Calculated properties

SrZr(PO4)2 (space group P-1), positive charge carriers (holes) / HSE06+SOC / thermoelectric power at 600 K and a carrier density of 1e+18 cm⁻³ 786 μV K⁻¹ / thermoelectric power at 600 K and a carrier density of 1e+19 cm⁻³ 588 μV K⁻¹ / thermoelectric power at 600 K and a carrier density of 1e+20 cm⁻³ 391 μV K⁻¹ / thermoelectric power at 600 K and a carrier density of 1e+21 cm⁻³ 204 μV K⁻¹
Sr-Pt-In compound Sr2Pt3In4 (space group P-62m) / r²SCAN / average partial charge on strontium by Bader partitioning 1.42 e / average partial charge on platinum by Bader partitioning -1.47 e / average partial charge on indium by Bader partitioning 0.39 e
Pd-Au-In compound Pd5AuIn4 (space group P4/mmm) / r²SCAN / L* 78 / CIELAB red-green coordinate a* 5 / CIELAB yellow-blue coordinate b* 11 / chroma in the CIE L*a*b* colour space 12
Ca2Cu3O5 (space group Immm) / r²SCAN / minimum Cu–O interatomic distance 1.91 angstrom / minimum Ca–O interatomic distance 2.48 angstrom